First-principles data

Task: estimate the GGA-PBEsol result for Cr7 Mo1 (No. 139) (-2% (001) biaxial strain) (remark: without LO-TO splitting).
Answer: highest phonon wavenumber at q = 0 (without LO–TO splitting) 349 1/cm

Q: What does r²SCAN give for Ge1 Mg2 P4 Sn1 (No. 82)?
A: The one-dimensional root-mean-square displacement of tin at 0 K is 3.8 pm and the one-dimensional root-mean-square displacement of tin at 300 K is 9.1 pm.

Task: estimate the r2SCAN + SOC result for Ba1 N4 Sr1 Ti2 (No. 99) (remark: The undoped crystal's own electrons and holes change the coefficient by 10 μV/K or more up to 10¹⁸ per cm³ at 900 K, and the second set's often at heavier doping and lower temperature too. Those values hang on the gap, and on giving electrons and holes the same relaxation time. r2SCAN usually makes a gap too narrow. HSE06 gives these bands a gap of 1.83 eV).
Answer: intrinsic σ/τ at 600 K 0.00044 ×10¹⁸ per Ω m s and intrinsic σ/τ at 900 K 0.025 ×10¹⁸ per Ω m s

Q: What does r2SCAN+U give for Fe1 O4 Ru1 (No. 109) (absolute temperature 300 K)?
A: The upper cut-off frequency enclosing 50% of the integrated spectral thermal conductivity κ(ω) for 100 nm grains is 116 1/cm and the upper cut-off frequency enclosing 90% of the integrated spectral thermal conductivity κ(ω) for 100 nm grains is 231 1/cm.

Task: estimate the r²SCAN result for a (11-1)-oriented surface of Mo1 O7 Te2 (No. 14).
Answer: surface energy σ 0.42 J/m2

Q: What does r²SCAN give for Ni9 Sc5 Si7 (No. 174)?
A: The Sc 3d contribution to N(E_F) in states per eV per Sc atom is 0.44, the Ni 3d contribution to N(E_F) in states per eV per Ni atom is 0.27 and the Si 3p contribution to N(E_F) in states per eV per Si atom is 0.24.

Task: estimate the GGA-PBEsol result for a neutral vacancy on the cesium sublattice in Cs1 Pd1 Te1 (No. 12) (36-atom supercell, referenced to the pure elements).
Answer: E_form 2.28 eV

Task: estimate the HSE result for C4 Si3 Ti1 (No. 156) (+0.8% [1-100] uniaxial strain).
Answer: computed minimum vertical band gap 2.206 eV

Q: What does MS-B86bl give for In1 S2 Sb1 (No. 123)?
A: The mean atomic volume is 23.5 Å^3/atom.

Q: What does DFT-LDA give for NbRuRhPt (Pmmm)?
A: The electronic density of states near the Fermi level (within about 0.2 eV) is 0.563 states/eV per atom and the mean Fermi velocity ⟨v_F⟩ is 5.060 10⁵ m/s.

Task: estimate the r2SCAN shifted to the HSE06 gap result for O25 Ta9 V1 (No. 82).
Answer: n(E ⊥ c) at 589 nm 2.19 and real part of the refractive index for E ∥ c at 589 nm 2.10

Task: estimate the r2SCAN+U result for Ba1 Cr2 O12 Se4 (No. 2).
Answer: shear modulus μ 31.8 GPa, Young's modulus 80.5 GPa, Poisson's ratio ν 0.26, ρ_calc 4.54 g/cc, hydrostatic bulk modulus 52.1 GPa and universal elastic anisotropy index 1.0